Simulation summary

At the r2SCAN level, WFe2Ir (space group P4/mmm) shows a ħω_p of 5.35 eV, an rms band velocity at the Fermi level of 5.08 ×10⁵ m/s, a product of resistivity and mean free path of 9.63 ×10⁻¹⁶ Ω m², a plasma frequency along the direction where it is lowest of 5.16 eV, a maximum plasma frequency of 5.72 eV and a resistivity–mean free path product along the best axis of 8.05 ×10⁻¹⁶ Ω m².
At the r2SCAN+U level, K2NiF4-type CoLaO4Sr (space group I4mm) shows a band-gap shift per unit pressure of -2.3 meV/GPa, a calculated volumetric deformation potential of the energy gap of 0.37 eV, a calculated hydrostatic deformation potential of the lowest direct gap (dE/d ln V) of -2.92 eV and a bulk modulus of 162 GPa.
At the r2SCAN level, Nb3Fe5Co3Al (space group P3m1) shows a ΔE_f of -0.1 eV per atom.
At the r2SCAN + SOC level, electrons in RbNdSe2 (space group R-3m) shows a thermopower S with 1e+18 carriers/cm³ at room temperature of -532 μV K⁻¹, a thermopower S with 1e+19 carriers/cm³ at room temperature of -335 μV K⁻¹, a thermopower S with 1e+20 carriers/cm³ at room temperature of -154 μV K⁻¹ and a thermopower S with 1e+21 carriers/cm³ at room temperature of -43 μV K⁻¹.
According to r2SCAN, Ba4Cd3Tl (space group I4/mmm) has a total DOS at the Fermi energy calculated with SOC of 0.74 per eV per atom.
At the r2SCAN + SOC level, orthorhombic RuTe2 (remark: The undoped crystal's own electrons and holes change the coefficient by 10 μV/K or more up to 10¹⁸ per cm³ at 600 K and up to 10¹⁹ at 900 K, and the second set's often at heavier doping and lower temperature too. Those values hang on the gap, and on giving electrons and holes the same relaxation time. r2SCAN usually makes a gap too narrow. HSE06 gives these bands a gap of 0.97 eV) shows a Seebeck tensor component S_cc at room temperature without doping of 387 μV K⁻¹, a Seebeck tensor component S_cc at 600 K without doping of 171 μV K⁻¹ and a Seebeck tensor component S_cc at 900 K without doping of 78 μV K⁻¹.
At the r2SCAN level, TiW3 (space group Fm-3m) shows a Fermi-level DOS projected onto Ti 3d orbitals (per eV per Ti atom) of 0.94 and a Fermi-level DOS projected onto W 5d orbitals (per eV per W atom) of 0.56.
At the r2SCAN level, PtSe2 (space group Cmcm) shows a mean net atomic charge of Pt from Bader analysis of 0.10 e and a mean net atomic charge of Se from Bader analysis of -0.05 e.
According to PBEsol, AgCu (space group I41/amd) has a ΔE_f of 0.1 eV per atom.
According to PBEsol+DMFT, MnPt2Zr (space group Pmmm) (remark: not the ground state) has a largest long-lived d-shell local moment in the paramagnetic state of 2.984 μ_B and a largest unscreened (instantaneous) d-shell local moment of 3.279 μ_B.
At the r2SCAN level, melt-quenched amorphous Fe67B28Hf5 (remark: a learned potential made the glass) shows a mass density of 7.91 g/cm³.
At the r2SCAN level, BaNi2N4 (space group Cmmm) shows a bare conduction-electron plasma energy E_p of 4.07 eV, a minimum principal-axis bare plasma energy ħω_p,min of 1.17 eV, an energy of the lowest plasmon mode of 6.72 eV, a fraction of incident sunlight absorbed by an opaque specimen of 58 % and a hyperbolic window width of 1.44 eV.
At the PBEsol level, MgHg3Se2Te2 (space group Cmm2) shows a ΔE_f of -0.4 eV per atom.
According to r2SCAN+rVV10, BaFeSO6 (space group P312) has a total magnetic moment per atom of 0.2 μB/atom.
According to r2SCAN + SOC, Co2Pt (space group Pnma) has an upper limit of the energy product of 343 kJ/m³ and a net spin magnetization of 1.32 T.
According to r2SCAN+rVV10, C16H12FNO2S (space group P-1) has a mean net atomic charge of C from Bader analysis of 0.03 e, a mean net atomic charge of H from Bader analysis of 0.08 e, a mean net atomic charge of O from Bader analysis of -1.35 e, a mean net atomic charge of N from Bader analysis of -1.27 e, a mean net atomic charge of S from Bader analysis of 3.29 e and a mean net atomic charge of F from Bader analysis of -0.73 e.